Simulation summary

VWNi6 (P4/mmm) was studied in r2SCAN, where its shear modulus equals 112 GPa and its E equals 291 GPa. LaY2C4S (Immm) was studied in r2SCAN, where its shear modulus equals 49 GPa and its E equals 129 GPa. Li2Ni3CuSi2 (P-4m2) was studied in r2SCAN, where its shear modulus equals 70 GPa and its E equals 182 GPa. BaGdAuSe3 (Cmcm) was studied in r2SCAN, where its shear modulus equals 23 GPa and its E equals 60 GPa. LaCuZn4Si2 (P4/mmm) was studied in r2SCAN, where its shear modulus equals 53 GPa and its E equals 134 GPa. La2O2Se (P-3m1) was studied in r2SCAN, where its shear modulus equals 50 GPa and its E equals 129 GPa. OsIrB2 (P-6m2) was studied in r2SCAN, where its shear modulus equals 130 GPa and its E equals 347 GPa. BaCuP (P63/mmc) was studied in r2SCAN, where its shear modulus equals 41 GPa and its E equals 100 GPa. Within r2SCAN, Li2BaTa2O7 (I4/mmm) is found to have a shear modulus of 84 GPa and an E of 204 GPa. Within r2SCAN, CuAlSnS4 (I-4) is found to have a shear modulus of 26 GPa and an E of 66 GPa. Be3SiB2 (P-4m2) was studied in r2SCAN, where its shear modulus equals 194.5 GPa and its E equals 419 GPa. Within r2SCAN+rVV10, KLiS (P4/nmm) is found to have a shear modulus of 19 GPa and an E of 49 GPa. MnRhIr2Si2 (Pm) was studied in r2SCAN, where its shear modulus equals 64 GPa and its E equals 173 GPa. Within r2SCAN+rVV10, Na2UO4 (Cmmm) is found to have a shear modulus of 30 GPa and an E of 74 GPa. Within PBE, Ta5B6 (Cmmm) is found to have a shear modulus of 213.8 GPa and an E of 516 GPa. Within r2SCAN+rVV10, NaZn2(BO3)Cl2 (R32) is found to have a shear modulus of 13 GPa and an E of 34 GPa. Within r2SCAN, GdAlSi (I41md) is found to have a shear modulus of 62 GPa and an E of 152 GPa. Rb3Mg2Cl2F9 (I4/mmm) was studied in r2SCAN+rVV10, where its shear modulus equals 25 GPa and its E equals 62 GPa. calcite-type InBO3 was studied in r2SCAN, where its shear modulus equals 77 GPa and its E equals 201 GPa. Within r2SCAN, NbAuZn (P-6m2) is found to have a shear modulus of 62.6 GPa and an E of 167 GPa. YbFeB4 (Cmmm) was studied in r2SCAN, where its shear modulus equals 192 GPa and its E equals 432 GPa. Within PBE, LiRhBe4 (F-43m) is found to have a shear modulus of 55 GPa and an E of 144 GPa. IrTa3S6 (P6322) was studied in r2SCAN, where its shear modulus equals 85 GPa and its E equals 208 GPa. Within r2SCAN, LaMgAl (Pnma) (no spin) is found to have a shear modulus of 28.9 GPa and an E of 72.3 GPa. Within r2SCAN, CaTiMoO5 (Pmn21) is found to have a shear modulus of 38 GPa and an E of 97 GPa. Within r2SCAN+U, double perovskite Sr2CoNbO6 (Fm-3m) is found to have a shear modulus of 117 GPa and an E of 290 GPa. KNaBe2F6 (P21) was studied in r2SCAN, where its shear modulus equals 14 GPa and its E equals 36.2 GPa. MgCdTe2 (I-42d) was studied in r2SCAN, where its shear modulus equals 14 GPa and its E equals 37 GPa. Within PBE, La2CuZn5 (Amm2) is found to have a shear modulus of 22 GPa and an E of 58 GPa. Within r2SCAN, AcBr3 (P63/m) is found to have a shear modulus of 14 GPa and an E of 36 GPa. Within r2SCAN+rVV10, Pb29O50 (Pm) (spin-unpolarized) is found to have a shear modulus of 16.2 GPa and an E of 41 GPa. YbMgSi (Pnma) was studied in r2SCAN, where its shear modulus equals 44.3 GPa and its E equals 106 GPa.